PBE+U predicts that VSeO4 (P21/c) has a unit cell volume of 319.9 Å³ and a number of formula units Z of 4. SevenNet-l3i5 (machine-learned potential) predicts that Nb5N6 (P63/mcm) has a cell volume of 251.4 Å³, a number of atoms in the cell of 22 and a volume per atom of 11.43 Å³. PBEsol gives SrSnSe3 (C2) a conventional cell volume (Z = 2) of 306.2 Å³. PBEsol gives NiAu2Cu5 (Pmmm) a cell volume V of 102.4 Å³ and a number of atoms in the cell of 8. r²SCAN predicts that ordered Zn0.5Hg0.5Se0.25Te0.75 (P3m1) has a volume of the conventional unit cell of 244.7 Å³, a number of atoms in the cell of 8 and a volume per atom of 30.58 Å³. HSE06 predicts that Ti3InN (Pm-3m) has a volume of the unit cell of 72.05 Å³ and a number of formula units Z of 1. r²SCAN+rVV10 predicts that ZrI3 (Pmmn) has a unit cell volume (16 atoms) of 614.1 Å³. HSE06 predicts that ZnInAsTe (R3m) has a unit cell volume (hexagonal axes, 12 atoms) of 345.4 Å³.